Compound; Space group; Case; Theory; Remark; Result
K2ReH9; P-62m; electrons; HSE06 + SOC; -; "300 K Seebeck coefficient when doped to 1e+18 carriers per cubic centimeter -767 μV/K; 300 K Seebeck coefficient when doped to 1e+19 carriers per cubic centimeter -569 μV/K; 300 K Seebeck coefficient when doped to 1e+20 carriers per cubic centimeter -370 μV/K; 300 K Seebeck coefficient when doped to 1e+21 carriers per cubic centimeter -168 μV/K"
Tl2HgSiSe4; I-42m, #121; hole-type charge carriers; r2SCAN + SOC; The undoped crystal's own electrons and holes change the coefficient by 10 μV/K or more up to 10¹⁸ per cm³ at 900 K, and the second set's often at heavier doping and lower temperature too. Those values hang on the gap, and on giving electrons and holes the same relaxation time. r2SCAN usually makes a gap too narrow. HSE06 gives these bands a gap of 1.10 eV; "300 K Seebeck coefficient when doped to 1e+18 carriers per cubic centimeter 503 μV/K; 300 K Seebeck coefficient when doped to 1e+19 carriers per cubic centimeter 306 μV/K; 300 K Seebeck coefficient when doped to 1e+20 carriers per cubic centimeter 122 μV/K; 300 K Seebeck coefficient when doped to 1e+21 carriers per cubic centimeter 33 μV/K"
InS; Pnnm, #58; n-type conduction; r2SCAN + SOC; -; "300 K Seebeck coefficient when doped to 1e+18 carriers per cubic centimeter -442 μV/K; 300 K Seebeck coefficient when doped to 1e+19 carriers per cubic centimeter -248 μV/K; 300 K Seebeck coefficient when doped to 1e+20 carriers per cubic centimeter -91 μV/K"
LaPdSbO6; P-31c, #163; hole-type charge carriers; r2SCAN + SOC; The holes are so heavy that they may hop rather than move in bands, which the calculation assumes; "300 K Seebeck coefficient when doped to 1e+18 carriers per cubic centimeter 785 μV/K; 300 K Seebeck coefficient when doped to 1e+19 carriers per cubic centimeter 586 μV/K; 300 K Seebeck coefficient when doped to 1e+20 carriers per cubic centimeter 388 μV/K; 300 K Seebeck coefficient when doped to 1e+21 carriers per cubic centimeter 192 μV/K"
K2Zr(IO3)6; R-3, #148; n-type conduction; r2SCAN + SOC; -; "300 K Seebeck coefficient when doped to 1e+18 carriers per cubic centimeter -691 μV/K; 300 K Seebeck coefficient when doped to 1e+19 carriers per cubic centimeter -492 μV/K; 300 K Seebeck coefficient when doped to 1e+20 carriers per cubic centimeter -293 μV/K; 300 K Seebeck coefficient when doped to 1e+21 carriers per cubic centimeter -92 μV/K"
hilgardite-1A (Ca2B5O9Cl·H2O); P1, #1; hole-type charge carriers; HSE06 + SOC; -; "300 K Seebeck coefficient when doped to 1e+18 carriers per cubic centimeter 735 μV/K; 300 K Seebeck coefficient when doped to 1e+19 carriers per cubic centimeter 536 μV/K; 300 K Seebeck coefficient when doped to 1e+20 carriers per cubic centimeter 338 μV/K; 300 K Seebeck coefficient when doped to 1e+21 carriers per cubic centimeter 140 μV/K"
CdZn3Se4; Amm2; electrons; HSE06 + SOC; -; "300 K Seebeck coefficient when doped to 1e+18 carriers per cubic centimeter -238 μV/K; 300 K Seebeck coefficient when doped to 1e+19 carriers per cubic centimeter -84 μV/K; 300 K Seebeck coefficient when doped to 1e+20 carriers per cubic centimeter -22 μV/K"
skutterudite IrP3; Im-3; electrons; r2SCAN + SOC; The undoped crystal's own electrons and holes change the coefficient by 10 μV/K or more up to 10¹⁹ per cm³ at 600 K and up to 10²⁰ at 900 K, and the second set's often at heavier doping and lower temperature too. Those values, of which some even have their sign reversed, hang on the gap, and on giving electrons and holes the same relaxation time. r2SCAN usually makes a gap too narrow. HSE06 gives these bands a gap of 0.78 eV; "300 K Seebeck coefficient when doped to 1e+18 carriers per cubic centimeter -643 μV/K; 300 K Seebeck coefficient when doped to 1e+19 carriers per cubic centimeter -447 μV/K; 300 K Seebeck coefficient when doped to 1e+20 carriers per cubic centimeter -253 μV/K; 300 K Seebeck coefficient when doped to 1e+21 carriers per cubic centimeter -81 μV/K"
BaAg2TiF8; P2/m, #10; hole-type charge carriers; HSE06 + SOC; The holes are so heavy that they may hop rather than move in bands, which the calculation assumes; "300 K Seebeck coefficient when doped to 1e+18 carriers per cubic centimeter 774 μV/K; 300 K Seebeck coefficient when doped to 1e+19 carriers per cubic centimeter 576 μV/K; 300 K Seebeck coefficient when doped to 1e+20 carriers per cubic centimeter 377 μV/K; 300 K Seebeck coefficient when doped to 1e+21 carriers per cubic centimeter 174 μV/K"
AuGa5Te8; C2, #5; n-type conduction; HSE06 + SOC; -; "300 K Seebeck coefficient when doped to 1e+18 carriers per cubic centimeter -282 μV/K; 300 K Seebeck coefficient when doped to 1e+19 carriers per cubic centimeter -132 μV/K; 300 K Seebeck coefficient when doped to 1e+20 carriers per cubic centimeter -53 μV/K"
Cu2ZnSnSe3S; Cm; holes; r2SCAN + SOC; The undoped crystal's own electrons and holes change the coefficient by 10 μV/K or more up to 10¹⁹ per cm³ at 300 K, up to 10²⁰ at 600 K and up to 10²⁰ at 900 K, and the second set's often at heavier doping and lower temperature too. Those values, of which some even have their sign reversed, hang on the gap, and on giving electrons and holes the same relaxation time. r2SCAN usually makes a gap too narrow. HSE06 gives these bands a gap of 0.68 eV; "300 K Seebeck coefficient when doped to 1e+18 carriers per cubic centimeter -21 μV/K; 300 K Seebeck coefficient when doped to 1e+19 carriers per cubic centimeter 237 μV/K; 300 K Seebeck coefficient when doped to 1e+20 carriers per cubic centimeter 162 μV/K; 300 K Seebeck coefficient when doped to 1e+21 carriers per cubic centimeter 64 μV/K"
La3AgSiS7; P6_3, #173; n-type conduction; HSE06 + SOC; -; "300 K Seebeck coefficient when doped to 1e+18 carriers per cubic centimeter -552 μV/K; 300 K Seebeck coefficient when doped to 1e+19 carriers per cubic centimeter -355 μV/K; 300 K Seebeck coefficient when doped to 1e+20 carriers per cubic centimeter -164 μV/K"
hexagonal BaI2; -; hole-type charge carriers; r2SCAN + SOC; -; "300 K Seebeck coefficient when doped to 1e+18 carriers per cubic centimeter 606 μV/K; 300 K Seebeck coefficient when doped to 1e+19 carriers per cubic centimeter 409 μV/K; 300 K Seebeck coefficient when doped to 1e+20 carriers per cubic centimeter 222 μV/K; 300 K Seebeck coefficient when doped to 1e+21 carriers per cubic centimeter 63 μV/K"
ScSb3Te6; R-3m, #166; hole-type charge carriers; r2SCAN + SOC; The undoped crystal's own electrons and holes change the coefficient by 10 μV/K or more up to 10¹⁸ per cm³ at 600 K and up to 10¹⁹ at 900 K, and the second set's often at heavier doping and lower temperature too. Those values, of which some even have their sign reversed, hang on the gap, and on giving electrons and holes the same relaxation time. r2SCAN usually makes a gap too narrow. HSE06 gives these bands a gap of 0.87 eV; "300 K Seebeck coefficient when doped to 1e+18 carriers per cubic centimeter 522 μV/K; 300 K Seebeck coefficient when doped to 1e+19 carriers per cubic centimeter 329 μV/K; 300 K Seebeck coefficient when doped to 1e+20 carriers per cubic centimeter 172 μV/K; 300 K Seebeck coefficient when doped to 1e+21 carriers per cubic centimeter 57 μV/K"
Nb9O21(PO4); I-4, #82; hole-type charge carriers; r2SCAN + SOC; -; "300 K Seebeck coefficient when doped to 1e+18 carriers per cubic centimeter 648 μV/K; 300 K Seebeck coefficient when doped to 1e+19 carriers per cubic centimeter 450 μV/K; 300 K Seebeck coefficient when doped to 1e+20 carriers per cubic centimeter 256 μV/K; 300 K Seebeck coefficient when doped to 1e+21 carriers per cubic centimeter 82 μV/K"
BiSb3Te6; R3m, #160; hole-type charge carriers; HSE06 + SOC; -; "300 K Seebeck coefficient when doped to 1e+18 carriers per cubic centimeter 300 μV/K; 300 K Seebeck coefficient when doped to 1e+19 carriers per cubic centimeter 253 μV/K; 300 K Seebeck coefficient when doped to 1e+20 carriers per cubic centimeter 101 μV/K"